DFT results

| Formula | Space group | Theory | Magnetic polarization J [T] |
|---|---|---|---|
| K4BiPu3Se8 | R-3m | r²SCAN+rVV10 | 0.36 |